First-principles data

* YZrSn$_4$ in F$\bar{4}$3m: HSE06 lowest zone-centre optic mode frequency (negative when imaginary) -66.49 1/cm
* Cd3Hg2S5 in Imm2: PBEsol volume per atom 25.1 Å³/atom
* Sr2CuO3 in Immm, +1.2% biaxial strain in the (001) plane: PBEsol lowest zone-centre optic mode frequency (negative when imaginary) 118.4 1/cm
* Sr$_2$Au$_3$Ga$_5$ in Ibam: r²SCAN volume per atom 21.1 Å³/atom
* interface of GaSb$_{0.875}$As$_{0.125}$ with Ga$_{0.375}$Al$_{0.625}$Sb on GaSb(001): HSE06 + SOC conduction band offset (Ga0.375Al0.625Sb relative to GaSb0.875As0.125) 0.605 eV, valence band offset (GaSb0.875As0.125 relative to Ga0.375Al0.625Sb) 0.259 eV, calculated band gap E$_g$ of GaSb0.875As0.125 0.438 eV, calculated band gap E$_g$ of Ga0.375Al0.625Sb 1.302 eV
* Ba$_2$In$_2$O$_5$ in C2/m, at 300 K: r²SCAN phonon frequency below which 50% of the heat is carried for a grain size of 100 nm 61 1/cm, phonon frequency below which 90% of the heat is carried for a grain size of 100 nm 279 1/cm
* Cu$_4$P$_3$Se$_4$ in P$\bar{1}$: r²SCAN electron DOS mass m$_{de}$ 1.1 m_e, conduction-band effective DOS at 300 K 3e+19 cm^-3, splitting between the lowest and second-lowest conduction bands 0.27 eV, m$_h$* 1.2 m_e, m$_h$* (DOS) 2.4 m_e, valence-band effective DOS at 300 K 9.3e+19 cm^-3
* KNb13Bi2 in P4/nmm: r2SCAN+rVV10 volume per atom 22.6 Å³/atom
* YBi$_2$O$_4$Te in P4/mmm: r²SCAN Y 4d contribution to N(E$_F$) in states per eV per Y atom 0.003, Bi 6s contribution to N(E$_F$) in states per eV per Bi atom 0.012, Bi 6p contribution to N(E$_F$) in states per eV per Bi atom 0.020, O 2p contribution to N(E$_F$) in states per eV per O atom 0.017, Te 5s contribution to N(E$_F$) in states per eV per Te atom 0.010, Te 5p contribution to N(E$_F$) in states per eV per Te atom 0.84
* TaWMo in Fmm2: r²SCAN mean Bader charge on tantalum atoms 0.40 e, mean Bader charge on tungsten atoms -0.28 e, mean Bader charge on molybdenum atoms -0.11 e
* Cr2AlC MAX phase in P63/mmc: revPBE+D3 incompressibility 195 GPa; vs lab value: bulk modulus 165 GPa (MAX phase)
* Zn$_4$Se$_3$S in P$\bar{4}$3m, substitutional N on the Se site (NSe): HSE06 ε(0/-) − E$_v$ 0.12 eV, E$_c$ − ε(0/-) 2.46 eV